DFT results

Cu2Al (No. 36)
functional: DFT (PBEsol)
unit cell volume (Z = 4): 152.3 Å³

Sr2ZrSnO6 (No. 123)
functional: SevenNet-0 (machine-learned potential)
unit cell volume: 143.8 Å³
number of formula units Z: 1

TaWAl6 (P4/mmm)
functional: DFT (PBEsol)
unit cell volume: 122.1 Å³
number of formula units Z: 1
volume per atom: 15.26 Å³

Y4Ir3 (I-43d)
functional: DFT (PBE)
unit cell volume: 635.6 Å³
number of atoms in the cell: 28

YBiV2O8 (No. 119)
functional: rev-vdW-DF2+U
unit cell volume (Z = 2): 337.6 Å³
volume per atom: 14.07 Å³

V4RuPt7 (No. 35)
functional: DFT (LDA)
unit cell volume (Z = 2): 331.0 Å³

Nb3WTi2C6 (No. 164)
functional: PET-OMAD-S (machine-learned potential)
unit cell volume: 126.3 Å³
number of atoms in the cell: 12
volume per atom: 10.52 Å³

Th3P4-type Hf3N4
functional: hybrid DFT (HSE06)
unit cell volume (28 atoms): 300.1 Å³
volume per atom: 10.72 Å³